First-principles data

Formula	Space group	Theory	Result
Ga3AlSbAs3	Amm2	HSE06	volume of the conventional unit cell 390.2 Å³; number of atoms in the cell 16; volume per atom 24.39 Å³
PtPdGe2	Pmc2_1	PET-OMAD-S (machine-learned potential)	conventional cell volume 128.0 Å³; number of formula units Z 2; volume per atom 16.00 Å³
In2Ga2S2TeSe	Pm	LDA	conventional cell volume 187.0 Å³; number of atoms in the cell 8; volume per atom 23.38 Å³
Y4N2Te2S	C2/m	r2SCAN	unit cell volume 419.4 Å³; number of atoms in the cell 18
Mo2SSe2Te	Pm	LDA	volume of the conventional unit cell 242.8 Å³; number of atoms in the cell 12; volume per atom 20.23 Å³
ordered Bi2Se0.5Te2.5	Cm	rev-vdW-DF2	unit cell volume 663.0 Å³; number of atoms in the cell 20
LiSbS2	P3m1	WC	volume of the unit cell 98.66 Å³; number of atoms in the cell 4
CrB-type ZrAl	Cmcm	LDA	unit cell volume (8 atoms) 149.9 Å³
SiS2	P63/mmc	PET-MAD-S 1.6 (machine-learned potential)	cell volume V (Z = 4) 455.5 Å³
PtIrNi2Si4	Pm	PBE	unit cell volume (8 atoms) 109.5 Å³
L12-ordered PtFe3	-	PBE	cell volume 52.11 Å³; number of formula units Z 1
Tl3WBr6	P2_1/c	r2SCAN+U+rVV10	unit cell volume 647.6 Å³; number of atoms in the cell 20
MoNi2	Fd-3m	r2SCAN	unit-cell volume 286.5 Å³; number of atoms in the cell 24; volume per atom 11.94 Å³
KRbLaSbSe4	P2/m	r2SCAN+SOC	cell volume V (8 atoms) 256.4 Å³
CsKNa2Te2	P4mm	PET-OMat-S (machine-learned potential)	volume of the unit cell (6 atoms) 234.2 Å³; volume per atom 39.03 Å³
Sc4Y3N7	R3m	PBEsol	volume of the unit cell (hexagonal axes, 42 atoms) 524.2 Å³
Tl2AuSnI6	R3	r2SCAN+rVV10	unit cell volume (hexagonal axes, Z = 3) 1171 Å³; volume per atom 39.02 Å³
carborundum	P6_3/mmc	PBE	unit-cell volume 33.93 Å³; number of atoms in the cell 4
Sc2ZnIn	Fm-3m	HSEsol	cell volume V (Z = 4) 320.1 Å³; volume per atom 20.01 Å³
WC-type molybdenum monophosphide	-	AM05	volume of the unit cell (Z = 1) 28.07 Å³
Sc3ZrAl2	P4/mmm	r2SCAN	conventional cell volume 125.0 Å³; number of atoms in the cell 6
In2PAs	P3m1	LDA	cell volume V 313.6 Å³; number of formula units Z 3
TaZrN	P31m	MACE-MPA-0 (machine-learned potential)	unit cell volume 132.4 Å³; number of formula units Z 3
Hg4Zn4S7Se	P3m1	PET-OMat-S (machine-learned potential)	volume of the conventional unit cell 382.5 Å³; number of formula units Z 1
nitratine (NaNO3)	R-3c	PBEsol	volume of the conventional unit cell (hexagonal axes) 372.2 Å³; number of atoms in the cell 30
Ag2SnSbTe4	P2/m	r2SCAN+rVV10	unit cell volume 220.0 Å³; number of formula units Z 1
PdSn4	Ccce	PET-OMAD-S (machine-learned potential)	cell volume V (Z = 4) 469.5 Å³; volume per atom 23.47 Å³
TeAsCl	P3m1	HSE06+D3	volume of the conventional unit cell 80.49 Å³; number of atoms in the cell 3; volume per atom 26.83 Å³
SnSiGeO6	P1	SevenNet-0 (machine-learned potential)	conventional cell volume 137.4 Å³; number of atoms in the cell 9
Ag3Cu	P6_3/mmc	EAM (force field)	conventional cell volume 126.4 Å³; number of atoms in the cell 8
ordered Ga0.5Al0.5P	P3m1	PBEsol+D3(BJ)	volume of the conventional unit cell 80.35 Å³; number of atoms in the cell 4; volume per atom 20.09 Å³
BaTiAs2O8	C2/m	LDA	volume of the unit cell 338.9 Å³; number of atoms in the cell 24